[DFT (LDA)] InGaO3 (R3c): unit cell volume (hexagonal axes, Z = 6) = 325.7 Å³
[r2SCAN+rVV10] NaGaSeS (Ima2): volume of the unit cell (Z = 4) = 339.4 Å³, volume per atom = 21.21 Å³
[vdW-DF-cx] Fe₃Zn (Fm-3m): volume of the unit cell = 186.2 Å³, number of formula units Z = 4, volume per atom = 11.64 Å³
[EAM (force field)] Fe₇Ni₉ (I4/mmm) (remark: not the ground state; doubtful: it relaxed to a cell whose proportions differ from the given one's by over 8%): unit cell volume (32 atoms) = 360.3 Å³
[DFT (r2SCAN)] LiTiAlB6 (P6mm): unit cell volume = 155.9 Å³, number of formula units Z = 2
[DFT (PBEsol)] hexagonal tantalum diboride: cell volume (3 atoms) = 27.09 Å³
[DFT (LDA)] silicon ditelluride (SiTe₂) (P2₁/c): unit-cell volume = 377.8 Å³, number of formula units Z = 4, volume per atom = 31.49 Å³
[r2SCAN+rVV10] Ge₆W₈Mo₃As₆Te₅Se₂S₁₅ (P3): unit-cell volume (45 atoms) = 974.2 Å³, volume per atom = 21.65 Å³
[DFT (r2SCAN)] Sr₄Ni₂V₂O₁₁ (R-3m): unit-cell volume (hexagonal axes) = 747.3 Å³, number of formula units Z = 3
[DFT (PBEsol)] LaNi (Cmcm): volume of the conventional unit cell (8 atoms) = 173.3 Å³
[r2SCAN+D3(BJ)-ATM] stannite Ag₂ZnSiS₄: unit cell volume = 328.0 Å³, number of formula units Z = 2, volume per atom = 20.50 Å³
[SevenNet-0 (machine-learned potential)] SrLaAg₂Sn₂ (P-3m1): cell volume (6 atoms) = 168.6 Å³, volume per atom = 28.09 Å³
[PBE+D3(BJ)] TiSn₃S₇Se (P3m1): conventional cell volume (12 atoms) = 264.3 Å³
[r2SCAN+rVV10] AgHg₇As₁₆ (P1): unit cell volume = 618.5 Å³, number of formula units Z = 1, volume per atom = 25.77 Å³
[DFT (r2SCAN)] Ca₅La₅Ge₆ (Amm2): unit cell volume = 935.4 Å³, number of atoms in the cell = 32, volume per atom = 29.23 Å³
[DFT (PBEsol)] RuNiSi4 (R-3m): unit cell volume (hexagonal axes, 18 atoms) = 251.4 Å³